DFT (r2SCAN) predicts that α-BP<sub>3</sub>N<sub>6</sub> has a volume of the conventional unit cell of 382.8 Å³ and a number of formula units Z of 4.